Computed values

| Formula | Symmetry | Functional | Calculated non-polar reference's band gap [eV] |
|---|---|---|---|
| MgZnSe2 (magnesium zinc selenide) | Pmc21, #26 | r2SCAN+rVV10 | 1.35 |
| HgBeS2 (mercury beryllium sulfide) | Pna21, #33 | r2SCAN | 2.05 |